Ba₂CoF₆ (Cmce, orthorhombic) was studied in r2SCAN+U, where its cell volume V (36 atoms) equals 603.7 Å³.

Within DFT (r2SCAN), SnGe₇ (P4̄3m, cubic) is found to have a cell volume (8 atoms) of 194.6 Å³ and a volume per atom of 24.32 Å³.

Si₃C₂Ge (C222₁, orthorhombic) was studied in DFT (PBEsol), where its unit cell volume (24 atoms) equals 322.5 Å³ and its volume per atom equals 13.44 Å³.

Sc3CuAu (P2/m) was studied in DFT (r2SCAN), where its volume of the conventional unit cell (Z = 2) equals 207.8 Å³.

NbCo4Ag (F-43m) was studied in DFT (r2SCAN), where its cell volume V (24 atoms) equals 308.4 Å³.

Li₃AcAs₂ (P3̄m1, trigonal) was studied in DFT (r2SCAN), where its conventional cell volume equals 122.9 Å³ and its number of formula units Z equals 1.

BiSO (I4/mmm) was studied in DFT (PBEsol), where its cell volume (Z = 4) equals 222.1 Å³ and its volume per atom equals 18.51 Å³.

NaBSiS₄ (I4̄, tetragonal) was studied in DFT (r2SCAN), where its volume of the conventional unit cell equals 281.4 Å³ and its number of atoms in the cell equals 14.

Hf₄TaNbC₆ (C2/m, monoclinic) was studied in hybrid DFT (HSE06), where its unit-cell volume (24 atoms) equals 286.6 Å³.

Mn₂InCr₃Se₈ (R3̄m, rhombohedral) was studied in DFT (r2SCAN), where its volume of the unit cell (hexagonal axes, Z = 3) equals 948.8 Å³ and its volume per atom equals 22.59 Å³.

Rh₃CoGa₂ (P2/m, monoclinic) was studied in DFT (r2SCAN), where its cell volume V equals 79.62 Å³ and its number of atoms in the cell equals 6.

Rb₂BeGeTe₂Se₂ (C2/c, monoclinic) was studied in r2SCAN+rVV10, where its unit cell volume equals 1046 Å³ and its number of formula units Z equals 4.

Within PET-OMat-S (machine-learned potential), CdZr2N (R-3m) is found to have a conventional cell volume (hexagonal axes) of 212.0 Å³, a number of formula units Z of 3 and a volume per atom of 17.66 Å³.

Within DFT (r2SCAN), K2ThRe2N6 (C2/m) is found to have a unit cell volume (Z = 2) of 418.7 Å³ and a volume per atom of 19.03 Å³.

Cu₃Sc₂AlO₆ (C2/m, monoclinic) was studied in DFT (r2SCAN), where its unit cell volume (Z = 2) equals 283.4 Å³.

Ca2CuO3 (Immm) was studied in PET-OMAD-S (machine-learned potential), where its volume of the unit cell equals 146.7 Å³, its number of formula units Z equals 2 and its volume per atom equals 12.22 Å³.